With AM05, we obtain for ZnCd3Te3S (Cm) a unit-cell volume (16 atoms) of 484.7 Å³ and a volume per atom of 30.29 Å³.
With r2SCAN+U, we obtain for Mg3MnFe4Mo4O16 (C2/m) a unit cell volume of 633.4 Å³ and a number of atoms in the cell of 56.
Calculations on Ni14O13F2 (R-3m, No. 166) with r2SCAN+U+rVV10 yield a volume of the conventional unit cell (hexagonal axes, 87 atoms) of 807.4 Å³.
Calculations on LiAl3GeSb2 (P3m1, No. 156) with r2SCAN meta-GGA yield a conventional cell volume of 170.8 Å³ and a number of formula units Z of 1.